We ran HSE06 on Ba2CaB2Se6 (C2/m) and found that its density is 4.396 g/cm³, its mean distance to the nearest neighbour is 2.294 Å, its lattice constant a is 12.03 Å, its lattice constant b is 6.887 Å, its lattice constant c is 8.420 Å and its β of the conventional cell is 118.7 °.
When Ni3IrSi2 (Pmc21) is calculated with r2SCAN, the unscreened plasma energy of free electrons is 2.91 eV, the least unscreened plasma energy over polarisations is 2.08 eV, the lowest plasmon is 22.14 eV, the sunlight absorbed by an opaque piece is 47 %, the daylight through a 10 nm film is 25 % and the width of hyperbolic range is 0.00 eV.
Experiment gives Y2CrS4 (orthorhombic) a density of 4.03 g/cm³ (X-ray density). We ran r2SCAN on Y$_{2}$CrS$_{4}$ (No. 29) and found that its shear modulus is 38.6 GPa, its Young's modulus is 99.0 GPa, its Poisson ratio is 0.28, its density is 3.98 g/cm³, its hydrostatic bulk modulus is 75.2 GPa and its universal anisotropy index is 0.18.
We ran r2SCAN+rVV10 on Rb$_{2}$S$_{2}$ (rubidium disulfide) (No. 71) (300 K) and found that its cubic forces at classical thermal displacements percent of harmonic is 27, its four phonon percent of heat carrying phonons scattering is 13 and its tunnelling percent of conductivity is 4.
When a film of Co(0001) on YAlO$_{3}$(010) is calculated with r2SCAN+rVV10, the spacing is 1.78 Å.
We ran r2SCAN on Mg$_{2}$NiGa (No. 194) and found that its absorption of a small sphere in water (400 to 700 nm) is 15 μm²/μm³ and its absorption of a small sphere in water (700 to 1350 nm) is 4.0 μm²/μm³.
We ran r2SCAN+rVV10 on Imm2 Cu2GeTe3(101) on R-3m Ge4As2Te7(0001) and found that its shortest distance across is 2.75 Å and its interface dipole is 0.01 eV.
We ran r2SCAN on Ba$_{2}$Ho(BO$_{3}$)$_{2}$Cl (No. 11) (300 K) and found that its frequency below which heat is carried (50%) is 44 cm-1 and its frequency below which heat is carried (90%) is 164 cm-1.
When Fe$_{5}$Co (No. 2) is calculated with r2SCAN, the states at the Fermi level is 0.53 per eV per atom.
We ran r2SCAN+rVV10 on the YPd$_{3}$(110)/Ag$_{2}$O$_{3}$(010) interface and found that its shortest distance across is 1.95 Å and its interface dipole is -2.75 eV.
We ran r2SCAN on La$_{2}$YPt$_{3}$Ge$_{4}$ (No. 115) and found that its unscreened plasma energy of free electrons is 3.40 eV, its least unscreened plasma energy over polarisations is 1.55 eV, its lowest plasmon is 13.88 eV, its sunlight absorbed by an opaque piece is 47 %, its daylight through a 10 nm film is 30 % and its width of hyperbolic range is 0.00 eV.
When glassy 60Al$_{2}$O$_{3}$·32GeO$_{2}$·8ZrO$_{2}$ is calculated with r2SCAN+rVV10 (remark: a learned potential made the glass), the density is 3.68 g/cm³.
We ran the RPA on the volume (on r2SCAN's orbitals) on Sc$_{3}$Ge (No. 62) and found that its volume by the RPA is 21.95 Å³ per atom.
We ran CHGNet 0.3.0 (machine-learned potential) on BaVAs$_{2}$O$_{8}$ (No. 12) (biaxial ε$_{∥}$ = +1%, (001) plane) and found that its energy relative to the unstrained cell is 0.810 meV/atom and its mean in-plane stress, positive in tension is 0.846 GPa.
We ran r2SCAN on BaAgCrTeO$_{6}$ (No. 216) and found that its density is 7.04 g/cm³, its energy above competing phases is 193 meV/atom and its cohesive energy is 4.45 eV/atom.
We ran r2SCAN on HfZrTi2N4 (P2/m) and found that its interband ε2 (0.5 eV) is 74, its interband ε2 (0.75 eV) is 18, its interband ε2 (1 eV) is 8.0, its interband ε2 (1.25 eV) is 5.0, its interband ε2 (1.5 eV) is 4.0 and its interband ε2 (2 eV) is 2.5.
We ran r2SCAN+rVV10 on Ba2SnBiP (P21/m) and found that its shear modulus is 6.5 GPa, its Young's modulus is 18.0 GPa, its Poisson ratio is 0.39, its density is 5.52 g/cm³, its hydrostatic bulk modulus is 27.6 GPa and its universal anisotropy index is 4.8.
When a neutral chromium vacancy in Cr$_{5}$B$_{3}$ (No. 140) (4c site (0, 0, 0), under Cr-rich conditions) is calculated with r2SCAN, the unrelaxed formation energy is 1.94 eV.
When the (101) La$_{2}$Hf$_{2}$O$_{5}$Se$_{2}$ surface (No. 139) (12.0 Å thick) is calculated with N12, the computed smallest direct gap is 1.384 eV.
When ordered Ba$_{2}$Zn$_{0.5}$Cd$_{0.5}$As$_{2}$ (No. 8) is calculated with PET-OMat-S (machine-learned potential) (remark: doubtful: this method may have relaxed the cell to another structure than the given one), the bulk modulus is 30 GPa.
When KAgBr$_{2}$ (No. 47) (m/n superlattice, m = 3, n = 3) is calculated with LDA (remark: doubtful), the hole mass (harmonic mean over directions) is 1.736 m_e.
When BaAuSn$_{3}$ (No. 107) (biaxial ε$_{∥}$ = -1%, (001) plane) is calculated with MACE-MPA-0 (machine-learned potential), the energy relative to the unstrained cell is 0.787 meV/atom and the mean in-plane stress, positive in tension is -0.432 GPa.
We ran rev-vdW-DF2 on OsAl$_{2}$ (No. 139) and found that its computed band gap is 0.28 eV.
We ran r2SCAN on Zr substituting for Hf in SrHfIr2Al (I-4m2) (1 in 5) and found that its substitution energy is 0.09 eV.